DFT results

Crystal & Space group & Theory & Result \\
\hline
rhombohedral PbBaF6 & #148 & r2SCAN & electron density of states mass 0.82 m_e; effective density of conduction states at 300 K 1.9e+19 per cm³; hole mass 9.8 m_e; hole density of states mass 31 m_e; effective density of valence states at 300 K 4.2e+21 per cm³; distance to the next valence band 0.00 eV \\
monoclinic RuY4Cl4 & #15 & r2SCAN+rVV10 & electron density of states mass 5.9 m_e; effective density of conduction states at 300 K 3.6e+20 per cm³; distance to the next conduction band 0.00 eV; hole mass 1.8 m_e; hole density of states mass 4.5 m_e; effective density of valence states at 300 K 2.4e+20 per cm³ \\
monoclinic ErDyO2Te & #11 & r2SCAN & electron density of states mass 1.1 m_e; effective density of conduction states at 300 K 2.8e+19 per cm³; distance to the next conduction band 0.00 eV; hole mass 0.56 m_e; hole density of states mass 2.1 m_e; effective density of valence states at 300 K 7.4e+19 per cm³ \\
monoclinic Sc3Cu2KSe6 & #12 & r2SCAN & electron density of states mass 2.3 m_e; effective density of conduction states at 300 K 8.9e+19 per cm³; distance to the next conduction band 0.41 eV; hole mass 0.48 m_e; hole density of states mass 0.67 m_e; effective density of valence states at 300 K 1.4e+19 per cm³ \\
K3Ge(OH)S3·H2O & P-1 & r2SCAN & electron density of states mass 0.46 m_e; effective density of conduction states at 300 K 7.9e+18 per cm³; distance to the next conduction band 0.73 eV; hole mass 7.8 m_e; hole density of states mass 9.0 m_e; effective density of valence states at 300 K 6.7e+20 per cm³ \\
orthorhombic Ga2FeBa4S6F4 & #62 & r2SCAN & electron density of states mass 6.8 m_e; effective density of conduction states at 300 K 4.4e+20 per cm³; distance to the next conduction band of its spin 0.00 eV; distance to the conduction bottom of the other spin 1.50 eV; hole mass 38 m_e; hole density of states mass 13 m_e \\
tetragonal FeBaRb2O4 & #82 & r2SCAN+U & electron density of states mass 6.3 m_e; effective density of conduction states at 300 K 4e+20 per cm³; distance to the next conduction band of its spin 0.88 eV; hole mass 13 m_e; hole density of states mass 13 m_e; effective density of valence states at 300 K 1.2e+21 per cm³ \\
monoclinic PbCaNa2O4 & #10 & r2SCAN & electron density of states mass 0.35 m_e; effective density of conduction states at 300 K 5.2e+18 per cm³; distance to the next conduction band 4.34 eV; hole mass 3.6 m_e; hole density of states mass 8.4 m_e; effective density of valence states at 300 K 6.1e+20 per cm³ \\
triclinic C10H10FNO3S & #2 & r2SCAN+rVV10 & electron density of states mass 9.6 m_e; effective density of conduction states at 300 K 7.4e+20 per cm³; distance to the next conduction band 0.30 eV; hole mass 4.1 m_e; hole density of states mass 6.2 m_e; effective density of valence states at 300 K 3.9e+20 per cm³ \\
trigonal PuMgKBr6 & #163 & r2SCAN+rVV10 & electron density of states mass 12 m_e; effective density of conduction states at 300 K 1e+21 per cm³; distance to the next conduction band of its spin 0.00 eV; distance to the conduction bottom of the other spin 1.69 eV; hole density of states mass 22 m_e; effective density of valence states at 300 K 2.7e+21 per cm³ \\
triclinic C13H11BrO2S & #2 & r2SCAN+rVV10 & electron density of states mass 7.4 m_e; effective density of conduction states at 300 K 5e+20 per cm³; distance to the next conduction band 0.17 eV; hole mass 28 m_e; hole density of states mass 12 m_e; effective density of valence states at 300 K 1e+21 per cm³ \\
rhombohedral Tb3Rb3TeS8 & #166 & r2SCAN+rVV10 & electron density of states mass 1.4 m_e; effective density of conduction states at 300 K 4e+19 per cm³; distance to the next conduction band 0.62 eV; hole mass 1.2 m_e; hole density of states mass 5.2 m_e; effective density of valence states at 300 K 3e+20 per cm³ \\